Calculated properties

| crystal | space group | theory | remark | result |
|---|---|---|---|---|
| monoclinic B1 Se2 Tl1 | C2/m | PBE | - | unit cell volume 413.0 Å³; number of atoms in the cell 16 |
| monoclinic Al2 Ga4 In1 P4 Sb3 | Cm | PBEsol | - | cell volume V 676.5 Å³; number of atoms in the cell 28; volume per atom 24.16 Å³ |
| Na6TiI8 | Fm-3m | r2SCAN | - | unit-cell volume 2109 Å³; number of atoms in the cell 60 |
| monoclinic C4H6O2 | P21/c | rVV10 | - | unit cell volume 801.7 Å³; number of formula units Z 8 |
| monoclinic Br2 Cl4 K2 Pb1 Sn1 | P21/m | r2SCAN+rVV10 | - | unit-cell volume 579.6 Å³; number of atoms in the cell 20 |
| Ca2HfZrO6 | P4/mmm | SevenNet-0 (machine-learned potential) | - | volume of the conventional unit cell (10 atoms) 141.3 Å³ |
| Ag | Fm-3m | r2SCAN | - | volume of the unit cell (4 atoms) 69.10 Å³ |
| α′-Ag3In | - | PBE | - | unit-cell volume 75.77 Å³; number of atoms in the cell 4 |
| orthorhombic cesium lithium hydride (Cs2LiH3) | Cmcm | r2SCAN | - | unit cell volume 582.0 Å³; number of formula units Z 4 |
| orthorhombic lithium barium copper selenide (Li3BaCuSe3) | Pmma | r2SCAN+rVV10 | - | conventional cell volume (16 atoms) 322.9 Å³ |
| cubic Mn | Fm-3m | PBE+rVV10L | doubtful | unit-cell volume 42.38 Å³; number of atoms in the cell 4 |
| orthorhombic O | Cmme | r2SCAN+D3(BJ) | - | unit cell volume 94.33 Å³; number of atoms in the cell 8 |
| U3Si | Pm-3m | r2SCAN | - | cell volume V 76.52 Å³; number of formula units Z 1; volume per atom 19.13 Å³ |
| BeCd5Se6 | P3m1 | r2SCAN | - | unit cell volume 324.5 Å³; number of formula units Z 1 |
| orthorhombic tantalum niobium nitride (TaNb2N3) | Amm2 | MACE-MPA-0 (machine-learned potential) | - | volume of the conventional unit cell (24 atoms) 260.5 Å³; volume per atom 10.85 Å³ |
| trigonal ordered Mo0.5W0.5N | P3m1 | PET-OMAD-S (machine-learned potential) | - | volume of the unit cell 158.2 Å³; number of atoms in the cell 16 |
| Pb2CdTeO6 | R-3 | r2SCAN+rVV10 | - | unit-cell volume (hexagonal axes, 30 atoms) 417.9 Å³ |
| B2 MnPd | Pm-3m | r2SCAN | not the ground state | cell volume (Z = 1) 30.08 Å³; volume per atom 15.04 Å³ |
| HfZrN2 | C2/m | CHGNet 0.3.0 (machine-learned potential) | - | cell volume V 191.1 Å³; number of atoms in the cell 16 |
| hexagonal rubidium copper bismuth bromide (Rb4CuBiBr3) | P-6m2 | PBE | - | volume of the conventional unit cell (Z = 1) 439.2 Å³ |
| bct Si | I4/mmm | PBEsol | - | conventional cell volume (8 atoms) 169.3 Å³ |
| CoNiSi4 | C2/m | PBEsol | - | volume of the conventional unit cell (24 atoms) 305.4 Å³ |
| orthorhombic FePd3Ni4 intermetallic | Immm | PBEsol | - | unit cell volume (Z = 2) 195.6 Å³; volume per atom 12.22 Å³ |
| trigonal Ge1 N4 Pb2 Si1 | P3m1 | r2SCAN+rVV10 | - | unit-cell volume (8 atoms) 126.5 Å³ |